First-principles data

formula & space group & system & functional & adsorption energy of H by HSE06+D4 [eV] \\
\hline
zinc-blende BP & F-43m & (110) surface & the study of adsorption in HSE06+D4 (starting from r2SCAN's structures) & -0.37 \\